First-principles data

orthorhombic Au$_{6}$TiSc (space group #25) / r2SCAN / energy above the ground-state hull: 27 meV per atom / atomisation energy per atom: 4.18 eV/atom / N(E$_{F}$): 0.34 per eV per atom / γ$_{band}$: 6.40 mJ/(mol K²) / calculated density: 15.19 g/cm3 / DFT+SOC formation energy: -0.544 eV/atom
orthorhombic Sn$_{2}$ScY$_{3}$ (space group #72) / r2SCAN / energy above the ground-state hull: 47 meV per atom / atomisation energy per atom: 4.54 eV/atom / N(E$_{F}$): 0.62 per eV per atom / γ$_{band}$: 8.82 mJ/(mol K²) / calculated density: 5.46 g/cm3 / DFT+SOC formation energy: -0.723 eV/atom
Mg3ZnAl (space group C2/m) / r2SCAN / energy above the ground-state hull: 78 meV per atom / atomisation energy per atom: 2.02 eV/atom / N(E$_{F}$): 0.31 per eV per atom / γ$_{band}$: 3.65 mJ/(mol K²) / calculated density: 2.76 g/cm3
trigonal CeLaSbBr$_{2}$ (space group #156) / r2SCAN+rVV10 / energy above the ground-state hull: 14 meV per atom / atomisation energy per atom: 4.67 eV/atom / N(E$_{F}$): 0.57 per eV per atom / γ$_{band}$: 6.70 mJ/(mol K²) / calculated density: 5.42 g/cm3 / DFT+SOC formation energy: -1.804 eV/atom
trigonal Al$_{2}$Fe$_{7}$ (space group #164) / r2SCAN / energy above the ground-state hull: 9 meV per atom / atomisation energy per atom: 4.59 eV/atom / N(E$_{F}$): 0.54 per eV per atom / γ$_{band}$: 11.43 mJ/(mol K²) / calculated density: 6.81 g/cm3
orthorhombic InTlBa$_{2}$ (space group #38) / r2SCAN / energy above the ground-state hull: 3 meV per atom / atomisation energy per atom: 2.69 eV/atom / N(E$_{F}$): 0.26 per eV per atom / γ$_{band}$: 2.48 mJ/(mol K²) / calculated density: 6.67 g/cm3 / DFT+SOC formation energy: -0.576 eV/atom
rhombohedral RhAc$_{2}$Cl (space group #166) / r2SCAN+rVV10 / energy above the ground-state hull: 0.0 meV per atom / atomisation energy per atom: 5.14 eV/atom / N(E$_{F}$): 0.19 per eV per atom / γ$_{band}$: 1.84 mJ/(mol K²) / calculated density: 7.87 g/cm3 / DFT+SOC formation energy: -1.426 eV/atom
NdNiSb2 (space group P4/nmm) / r2SCAN (remark: 4f levels left out) / energy above the ground-state hull: 44 meV per atom / N(E$_{F}$): 0.57 per eV per atom / γ$_{band}$: 5.36 mJ/(mol K²) / calculated density: 7.86 g/cm3 / DFT+SOC formation energy: -0.804 eV/atom